Computed values

According to HSE06@PBE, orthorhombic Sn2Pb2GeSTe4 (Imm2) (+1% biaxial strain in the (001) plane, other dimensions held) has a computed smallest valence-to-conduction band gap at the same k-point of 0.980 eV.
According to r2SCAN+rVV10, orthorhombic Ti3GeO8 (Cmmm) has a magnetization M of 0.00 Bohr magnetons per atom.
At the r2SCAN+D3(BJ) level, triclinic SiAsS (P-1) (+2.4% uniaxial strain along [100]) (remark: without LO-TO splitting) shows a highest optical phonon frequency at Γ of 542 1/cm.
At the r2SCAN level, tetragonal Zn4Al5 (I4/mmm) shows a CIE 1976 lightness of 92, a colour parameter a* of -4, a b* (CIELAB color) of -4 and a C* value in CIELAB color space of 6.
According to r2SCAN+rVV10 with HSE06 band edges, a Hg vacancy in tetragonal ordered Mg0.5Hg0.5Se (P-4m2) (remark: further charges may be stable) has a ZPL energy for electron capture by the -1 charge state of 0.62 eV, a Franck–Condon shift for electron capture at charge -1 of 0.52 eV, an avg. phonon energy (e⁻ capture at q = -1) of 20 meV, a lower bound on the Huang–Rhys factor S for electron capture in charge state -1 of 26.0 and a classical nonradiative multiphonon (NMP) barrier for electron capture in charge state -1 of 0.01 eV.
At the HSE06 level, Hg2Cd3SSe4 (R3m) shows an enthalpy of formation of -0.56 eV per atom.
At the r2SCAN level, tetragonal AgZnIn (P4/nmm) shows an Ag 4d contribution to N(EF) in states per eV per Ag atom of 0.031, a Zn 3d contribution to N(EF) in states per eV per Zn atom of 0.004, an In 5s contribution to N(EF) in states per eV per In atom of 0.091 and an In 5p contribution to N(EF) in states per eV per In atom of 0.30.
At the SevenNet-l3i5 (machine-learned potential) level, monoclinic Hg4MgZnSeTe5 (Cm) shows an enthalpy of formation of -0.35 eV per atom.
According to PBEsol, orthorhombic CaCdSn2O6 (Imm2) has an arithmetic mean of the Voigt and Reuss shear moduli of 71.80 GPa, a Hill-averaged Young's modulus of 188.2 GPa, a VRH Poisson's ratio of 0.310, an isotropic aggregate VP of 6.337 km s⁻¹ and a transverse wave speed cT in a polycrystalline solid of 3.323 km s⁻¹.
At the r2SCAN+rVV10 level, monoclinic MnGeSe4 (P2/m) (at 300 K) shows a median group velocity of heat-carrying phonons along the direction of lowest thermal conductivity of 1.2 km s⁻¹ and a median τph (heat carriers, lowest-κ direction) of 52 ps.
According to HSE06, C on O's site next to a vacancy of O in bixbyite In2O3 (Ia-3) (remark: the host may rearrange around C_O–v_O(+4)) has a total magnetic moment in charge state +4 of 0 μ_B.
According to r2SCAN+U, Sr2RhPuO6 (P21/c) has a magnetic moment on the rhodium atom of -0.08 μ_B and a magnetic moment on the plutonium atom of 2.89 μ_B.